Simulation summary

Within r2SCAN+rVV10, cubic Cu3PaTe4 (space group P-43m, cubic) is found to have a net moment of 0.00 μB/formula unit. Within r2SCAN+U, monoclinic Co2(PO4)F (space group C2/m, monoclinic) is found to have a total magnetic moment per formula unit of 0.00 μB. monoclinic CaLaCrTiO6 (space group Pc, monoclinic) was studied in r2SCAN+U, where its net moment per formula unit equals 0.00 μB. Within r2SCAN+rVV10, monoclinic Hg2Br (space group C2/m, monoclinic) is found to have a total magnetic moment of 0.00 μB/formula unit. Within PBEsol+SOC, monoclinic Zr2CuPdAl2 (space group C2/m, monoclinic) (remark: doubtful: a missing or small moment may come from starting with too little spin, or none) is found to have a total magnetic moment of 0.00 μB/formula unit. Within SCAN, rhombohedral BaFe2NbO6 (space group R3, rhombohedral) is found to have a total magnetic moment of 0.04 μB per formula unit. rhombohedral Na3AuPo2 (space group R-3c, rhombohedral) was studied in r2SCAN+rVV10, where its total spin moment equals 0.00 μB/formula unit. tetragonal TaV2Ga2 (space group P4/mbm, tetragonal) was studied in r²SCAN, where its total spin moment per formula unit equals 0.00 μB. Within r2SCAN+rVV10, orthorhombic BaYCuTe3 (space group Cmcm, orthorhombic) is found to have a magnetic moment of 0.00 μB per formula unit. tetragonal Fe5GaZn2 (space group P4/mmm, tetragonal) was studied in PBEsol (remark: another spin order may be lower), where its total magnetic moment equals 11.02 μB per formula unit. Within r²SCAN, orthorhombic CaAu (space group Cmcm, orthorhombic) is found to have a total magnetization of 0.00 μB per formula unit. Within r²SCAN, ScCrS3 (space group Pnma) is found to have a net moment of 0.00 μB/formula unit. cubic PF3 (space group P2_13, cubic) was studied in HSE06+D3, where its total magnetic moment equals 0.00 μB/formula unit. monoclinic ZnSO4 (space group Pc, monoclinic) was studied in PBE, where its magnetic moment equals 0.00 μB/formula unit. MnCo2Al (space group Fm-3m) was studied in WC, where its total spin moment equals 4.02 μB per formula unit. orthorhombic Cu2Hg2Se2IBr (space group Pmma, orthorhombic) was studied in HSE06+D3, where its magnetic moment per formula unit equals 0.00 μB. rhombohedral Sb8Te3 (space group R-3m, rhombohedral) was studied in r2SCAN+D4, where its magnetic moment equals 0.00 μB/formula unit. hexagonal AgCuV2O4 (space group P-6m2, hexagonal) was studied in optB88-vdW (remark: another spin order may be lower), where its magnetic moment per formula unit equals 1.11 μB. Within r²SCAN, monoclinic CsGaH3 (space group C2/m, monoclinic) is found to have a total magnetic moment per formula unit of 0.00 μ_B. monoclinic Sr7Al12ReO24Se2 (space group Cm, monoclinic) was studied in r²SCAN, where its net magnetic moment equals 3.00 μB per formula unit. Within vdW-DF2, C14 TiMn2 is found to have a total spin moment per formula unit of 0.58 μB. K2ReI6 (space group Fm-3m) was studied in HSE06@PBE (remark: not the ground state), where its net magnetic moment equals 3.00 μB per formula unit. monoclinic KIrCl6 (space group C2/c, monoclinic) was studied in r2SCAN+rVV10, where its magnetic moment equals 0.00 μB per formula unit. Within HSE06, monoclinic CuP2CrSe6 (space group C2, monoclinic) is found to have a net magnetic moment of 3.0 μB/formula unit. Mg2Co3P (space group R-3m) was studied in r²SCAN, where its magnetic moment per formula unit equals 2.22 μB. Within r²SCAN, tetragonal CaMnF4 (space group I4/mcm, tetragonal) is found to have a net magnetic moment of 0.00 μB per formula unit. hexagonal Co2Ni4Ge3 (space group P6_3/mcm, hexagonal) was studied in r²SCAN, where its net magnetic moment equals 0.00 μB per formula unit. cubic TcNiAl2 (space group Fm-3m, cubic) was studied in r²SCAN, where its net moment equals 0.00 μB/formula unit. Within r²SCAN, monoclinic KNd(SO4)2 (space group C2/m, monoclinic) (remark: 4f moments left out) is found to have a net magnetic moment of 0.00 μB/formula unit. Within r2SCAN+rVV10, rhombohedral LiVBr3 (space group R32, rhombohedral) is found to have a magnetic moment of 0.00 μB/formula unit. Ru2O5 (space group C2/c) was studied in r²SCAN, where its total magnetic moment equals 0.00 μB per formula unit. monoclinic Hf4B2O11 (space group C2, monoclinic) was studied in PBE, where its total magnetic moment equals 0.00 μB per formula unit.